formula; symmetry; method; result; experiment
La₃IrIn; Pm3̄m; DFT-PBE; "D_calc 6.83 g/cm3; E_compound − E_competing phases 132 meV/atom; atomization energy per atom 4.91 eV/atom; density of states at the Fermi energy 1.45 per eV per atom"; -
NaLiO; P2₁3; DFT-r2SCAN; "D_calc 2.25 g/cm3; E_compound − E_competing phases 37 meV/atom; atomization energy per atom 3.46 eV/atom"; -
K₂LaIrO₆; Fm3̄m; DFT-r2SCAN; "D_calc 5.44 g/cm3; E_compound − E_competing phases 23 meV/atom; atomization energy per atom 4.81 eV/atom; density of states at the Fermi energy 0.51 per eV per atom"; -
Rb3Gd5O9; P3m1; DFT-r2SCAN; "D_calc 6.81 g/cm3; E_compound − E_competing phases 51 meV/atom; atomization energy per atom 5.88 eV/atom"; -
TaIrGe; F-43m; DFT-r2SCAN; "D_calc 13.82 g/cm3; atomization energy per atom 7.02 eV/atom"; -
ilmenite lithium metaniobate; -; DFT-r2SCAN; "D_calc 4.41 g/cm3; atomization energy per atom 6.07 eV/atom"; LiNbO3 (trigonal 3m, R3c): density 4.64 g/cm³ (single crystal)
CuMnP₂O₇; C2; r2SCAN+U; "D_calc 3.95 g/cm3; E_compound − E_competing phases 29 meV/atom"; -
RbWSbO₆; Ima2; DFT-r2SCAN; "D_calc 5.93 g/cm3; E_compound − E_competing phases -38 meV/atom; atomization energy per atom 5.23 eV/atom"; -
Ca(OH)₂·H₂O; Pmc2₁; r2SCAN+D3; "D_calc 2.35 g/cm3; E_compound − E_competing phases 8 meV/atom"; -
CuGa3As2Te2; P-4m2; r2SCAN+rVV10; "D_calc 5.71 g/cm3; E_compound − E_competing phases 16 meV/atom; atomization energy per atom 3.41 eV/atom"; -
RbCuFe₂O₄; P2₁; DFT-r2SCAN; "D_calc 4.26 g/cm3; E_compound − E_competing phases 52 meV/atom; atomization energy per atom 4.63 eV/atom"; -
CaAl₂Se₄; I422; DFT-r2SCAN; "D_calc 3.83 g/cm3; atomization energy per atom 4.15 eV/atom"; -
copper germanium selenide; Cc; DFT-PBE; "D_calc 5.41 g/cm3; E_compound − E_competing phases 10 meV/atom; atomization energy per atom 3.35 eV/atom; density of states at the Fermi energy 0.06 per eV per atom"; Cu2GeSe3 (tetragonal): density 5.57 g/cm³ (300 K)
BaOs₂O₆; P3̄1m; DFT-r2SCAN; "D_calc 7.42 g/cm3; atomization energy per atom 5.59 eV/atom"; -
Na3NCl6; P-1; DFT-r2SCAN; "D_calc 2.05 g/cm3; E_compound − E_competing phases 36 meV/atom; atomization energy per atom 2.84 eV/atom"; -
TlPr2CuO6; P21/c; DFT-r2SCAN; "D_calc 8.09 g/cm3; E_compound − E_competing phases 72 meV/atom"; -
Co₂TeSe; Pmmn; r2SCAN+rVV10; "D_calc 8.02 g/cm3; E_compound − E_competing phases 91 meV/atom; atomization energy per atom 3.93 eV/atom; density of states at the Fermi energy 0.62 per eV per atom"; -
PbTa₂S₄; R3̄m; vdW-DF-cx; "D_calc 8.20 g/cm3; E_compound − E_competing phases 34 meV/atom; density of states at the Fermi energy 0.61 per eV per atom"; -
zirconium chloride; I4₁/amd; r2SCAN+rVV10; "D_calc 3.45 g/cm3; E_compound − E_competing phases 70 meV/atom; atomization energy per atom 4.34 eV/atom"; "ZrCl4 (P2/c): cohesive energy 4.28 eV per atom (heats of formation); ZrCl4 (monoclinic, P2/c): density 2.803 g/cm³ (288 K)"
dibismuth tritelluride; P3̄m1; r2SCAN+rVV10; "D_calc 7.46 g/cm3; E_compound − E_competing phases -59 meV/atom; atomization energy per atom 2.79 eV/atom"; Bi2Te3 (R-3m): density 7.7 g/cm³ (300 K), cohesive energy 2.34 eV per atom (heats of formation)
Y₂NI₂F; Pccm; vdW-DF3-opt2; D_calc 5.37 g/cm3; -
W₃Re; Pm3̄n; DFT-r2SCAN; "D_calc 19.45 g/cm3; E_compound − E_competing phases 36 meV/atom; atomization energy per atom 7.83 eV/atom; density of states at the Fermi energy 0.81 per eV per atom"; -
silicon diarsenide; P3̄1m; r2SCAN+rVV10; "D_calc 4.43 g/cm3; atomization energy per atom 3.64 eV/atom; density of states at the Fermi energy 0.117 per eV per atom"; SiAs2 (Pbam): density 4.3 g/cm³
AlB2-type NbB2; P6/mmm; DFT-PBEsol; "D_calc 6.967 g/cm3; nearest-neighbor distance averaged over all atoms 2.001 Å; unit-cell parameter a 3.094 Å; unit-cell parameter c 3.292 Å; average distance from the Nb site to its 12 nearest neighbors 2.429 Å"; density 6.97 g/cm³ (hexagonal), a = 3.089, c = 3.3 Å (ε, AlB2 type)